First-principles data

According to r2SCAN shifted to the HSE06 gap, Sr2HfO4 (I41/acd) has an onset of direct absorption at 1 per μm of 5.70 eV, a calculated onset above band gap of 0.17 eV, an onset of direct absorption at 10 per μm of 6.07 eV, a direct absorption at 589 nm of 0.00 per μm and an efficiency of an ideal solar cell 0.5 μm thick by direct absorption of 0.0 %. According to r2SCAN shifted to the HSE06 gap, Ba2EuPuO6 (#14) has an onset of direct absorption at 1 per μm of 3.12 eV, a calculated onset above band gap of 0.00 eV, an onset of direct absorption at 10 per μm of 3.13 eV, a direct absorption at 589 nm of 0.00 per μm and an efficiency of an ideal solar cell 0.5 μm thick by direct absorption of 2.7 %. According to r2SCAN+rVV10 shifted to the HSE06 gap, Rb3Zr2P5S18 (#9) has an onset of direct absorption at 1 per μm of 3.01 eV, a calculated onset above band gap of 0.11 eV, an onset of direct absorption at 10 per μm of 3.53 eV, a direct absorption at 589 nm of 0.00 per μm and an efficiency of an ideal solar cell 0.5 μm thick by direct absorption of 4.7 %. At the r2SCAN+U shifted to the HSE06 gap level, MgGaVO4 (#76) shows an onset of direct absorption at 1 per μm of 3.26 eV, a calculated onset above band gap of 0.01 eV, an onset of direct absorption at 10 per μm of 3.31 eV, a direct absorption at 589 nm of 0.00 per μm and an efficiency of an ideal solar cell 0.5 μm thick by direct absorption of 2.1 %. At the r2SCAN+rVV10 shifted to the HSE06 gap level, RbYMgBr6 (#163) shows an onset of direct absorption at 1 per μm of 5.62 eV, a calculated onset above band gap of 0.06 eV, an onset of direct absorption at 10 per μm of 5.73 eV, a direct absorption at 589 nm of 0.00 per μm and an efficiency of an ideal solar cell 0.5 μm thick by direct absorption of 0.0 %. At the r2SCAN shifted to the HSE06 gap level, Rb2Ga2O(BO3)2 (#14) shows an onset of direct absorption at 1 per μm of 6.12 eV, a calculated onset above band gap of 0.50 eV, an onset of direct absorption at 10 per μm of 7.06 eV, a direct absorption at 589 nm of 0.00 per μm and an efficiency of an ideal solar cell 0.5 μm thick by direct absorption of 0.0 %. At the r2SCAN shifted to the HSE06 gap level, Li4YSbO6 (#5) shows an onset of direct absorption at 1 per μm of 5.44 eV, a calculated onset above band gap of 0.27 eV, an onset of direct absorption at 10 per μm of 5.98 eV, a direct absorption at 589 nm of 0.00 per μm and an efficiency of an ideal solar cell 0.5 μm thick by direct absorption of 0.0 %. At the r2SCAN+rVV10 shifted to the HSE06 gap level, K2PmSmS4 (#10) (remark: 4f levels left out) shows an onset of direct absorption at 1 per μm of 3.65 eV, a calculated onset above band gap of 0.52 eV, an onset of direct absorption at 10 per μm of 3.75 eV, a direct absorption at 589 nm of 0.00 per μm and an efficiency of an ideal solar cell 0.5 μm thick by direct absorption of 0.6 %. At the r2SCAN shifted to the HSE06 gap level, Dy2(SO3)2(SO4)·2H2O (#15) (remark: 4f levels left out) shows an onset of direct absorption at 1 per μm of 6.88 eV, a calculated onset above band gap of 0.07 eV, an onset of direct absorption at 10 per μm of 7.01 eV, a direct absorption at 589 nm of 0.00 per μm and an efficiency of an ideal solar cell 0.5 μm thick by direct absorption of 0.0 %. According to r2SCAN shifted to the HSE06 gap, KCuAsO4 (#82) has an onset of direct absorption at 1 per μm of 3.76 eV, a calculated onset above band gap of 0.00 eV, an onset of direct absorption at 10 per μm of 3.78 eV, a direct absorption at 589 nm of 0.00 per μm and an efficiency of an ideal solar cell 0.5 μm thick by direct absorption of 0.4 %. According to r2SCAN+rVV10 shifted to the HSE06 gap, C5H5Cs (cesium cyclopentadienide) (#62) has an onset of direct absorption at 1 per μm of 5.10 eV, a calculated onset above band gap of 0.07 eV, an onset of direct absorption at 10 per μm of 5.36 eV, a direct absorption at 589 nm of 0.00 per μm and an efficiency of an ideal solar cell 0.5 μm thick by direct absorption of 0.0 %. According to r2SCAN+rVV10 shifted to the HSE06 gap, Tl2TcBr2F4 (C2/m) has an onset of direct absorption at 1 per μm of 3.14 eV, a calculated onset above band gap of 0.28 eV, a direct absorption at 589 nm of 0.00 per μm and an efficiency of an ideal solar cell 0.5 μm thick by direct absorption of 2.7 %. At the r2SCAN shifted to the HSE06 gap level, Eu3GaO6 (Cmc21) shows an onset of direct absorption at 1 per μm of 3.27 eV, a calculated onset above band gap of 0.06 eV, an onset of direct absorption at 10 per μm of 3.32 eV, a direct absorption at 589 nm of 0.00 per μm and an efficiency of an ideal solar cell 0.5 μm thick by direct absorption of 2.4 %. At the r2SCAN+U shifted to the HSE06 gap level, Ni3Fe4(PO4)6 (P-1) shows an onset of direct absorption at 1 per μm of 3.65 eV, a calculated onset above band gap of 0.14 eV, an onset of direct absorption at 10 per μm of 3.94 eV, a direct absorption at 589 nm of 0.00 per μm and an efficiency of an ideal solar cell 0.5 μm thick by direct absorption of 0.8 %. According to r2SCAN+U shifted to the HSE06 gap, CoCrO4H2 (#164) has an onset of direct absorption at 1 per μm of 3.80 eV, a calculated onset above band gap of 0.06 eV, an onset of direct absorption at 10 per μm of 4.12 eV, a direct absorption at 589 nm of 0.00 per μm and an efficiency of an ideal solar cell 0.5 μm thick by direct absorption of 0.3 %. According to r2SCAN+rVV10 shifted to the HSE06 gap, C12H16ClN (P21) has an onset of direct absorption at 1 per μm of 5.57 eV, a calculated onset above band gap of 0.09 eV, an onset of direct absorption at 10 per μm of 5.58 eV, a direct absorption at 589 nm of 0.00 per μm and an efficiency of an ideal solar cell 0.5 μm thick by direct absorption of 0.0 %. According to r2SCAN shifted to the HSE06 gap, ZnSe2O5 (zinc diselenite) (#60) has an onset of direct absorption at 1 per μm of 4.72 eV, a calculated onset above band gap of 0.31 eV, an onset of direct absorption at 10 per μm of 4.96 eV, a direct absorption at 589 nm of 0.00 per μm and an efficiency of an ideal solar cell 0.5 μm thick by direct absorption of 0.0 %. According to r2SCAN shifted to the HSE06 gap with spin–orbit coupling, Cs2TlCa2F7 (#139) has an onset of direct absorption at 1 per μm of 6.01 eV, a calculated onset above band gap of 0.00 eV, an onset of direct absorption at 10 per μm of 6.08 eV, a direct absorption at 589 nm of 0.00 per μm and an efficiency of an ideal solar cell 0.5 μm thick by direct absorption of 0.0 %. According to r2SCAN shifted to the HSE06 gap, Rb2ThO3 (#12) has an onset of direct absorption at 1 per μm of 5.13 eV, a calculated onset above band gap of 0.30 eV, an onset of direct absorption at 10 per μm of 5.85 eV, a direct absorption at 589 nm of 0.00 per μm and an efficiency of an ideal solar cell 0.5 μm thick by direct absorption of 0.0 %. According to r2SCAN shifted to the HSE06 gap, α-Li2MnSnS4 has an onset of direct absorption at 1 per μm of 3.26 eV, a calculated onset above band gap of 0.10 eV, an onset of direct absorption at 10 per μm of 3.56 eV, a direct absorption at 589 nm of 0.00 per μm and an efficiency of an ideal solar cell 0.5 μm thick by direct absorption of 2.6 %. At the r2SCAN shifted to the HSE06 gap level, Na6UO6 (R-3) shows an onset of direct absorption at 1 per μm of 4.38 eV, a calculated onset above band gap of 0.16 eV, an onset of direct absorption at 10 per μm of 5.19 eV, a direct absorption at 589 nm of 0.00 per μm and an efficiency of an ideal solar cell 0.5 μm thick by direct absorption of 0.0 %. According to r2SCAN+rVV10 shifted to the HSE06 gap, Ni(SCN)2 (C2/m) has an onset of direct absorption at 1 per μm of 3.20 eV, a calculated onset above band gap of 0.25 eV, an onset of direct absorption at 10 per μm of 3.53 eV, a direct absorption at 589 nm of 0.00 per μm and an efficiency of an ideal solar cell 0.5 μm thick by direct absorption of 2.5 %. According to r2SCAN shifted to the HSE06 gap, Pd2PuO6 (#162) has an onset of direct absorption at 1 per μm of 2.84 eV, a calculated onset above band gap of 0.07 eV, an onset of direct absorption at 10 per μm of 2.84 eV, a direct absorption at 589 nm of 0.00 per μm and an efficiency of an ideal solar cell 0.5 μm thick by direct absorption of 6.2 %. According to r2SCAN shifted to the HSE06 gap, Er2CuGe4O12 (#2) (remark: 4f levels left out) has an onset of direct absorption at 1 per μm of 5.34 eV, a calculated onset above band gap of 1.04 eV, an onset of direct absorption at 10 per μm of 5.89 eV, a direct absorption at 589 nm of 0.00 per μm and an efficiency of an ideal solar cell 0.5 μm thick by direct absorption of 0.0 %.